[r2SCAN+rVV10] Zn(0001)/rutile-structured ZnF2(110) (remark: this method failed a lab check: a work of adhesion's change between two substrates): work of separation = 0.430 J m-2, work of adhesion (lesser of the work of separation and twice the metal surface energy) = 0.433 J m-2, Young contact angle θY = 104 °
[r2SCAN+rVV10] SiS2 [P21/c]: G = 12 GPa, Young modulus = 30 GPa
[PET-OMAD-S (machine-learned potential)] CsTlO2 [R3m] (remark: without LO-TO splitting): ω_max(Γ) = 399 cm⁻¹
[r2SCAN] PbPd6Bi [Cmmm], Cmmm order: electronic density of states near the Fermi level (within about 0.4 eV) = 0.427 states/eV per atom, energy relative to the P4/mmm ordering = 0.308 meV atom⁻¹
[r2SCAN with HSE06 band edges] ordered Ga0.875Al0.125As [F-43m], vacancy on the Ga sublattice, site 4a at 0 0 0, in the growth that favours it most: formation energy in the -2 charge state with the Fermi level at the valence band maximum = 3.94 eV, formation energy in the -3 charge state with the Fermi level at the valence band maximum = 4.71 eV
[r2SCAN] NaGaTe2 [Cmc21] (remark: without LO-TO splitting): ω_max(Γ) = 231 cm⁻¹
[r2SCAN] SbP3 [R3]: atomic volume = 23.0 A^3/atom
[PBEsol] LuNi2 [Fd-3m], on the lattice of ScNi2: lowest q = 0 optical phonon frequency ν_opt (minus sign if imaginary) = 135.0 cm⁻¹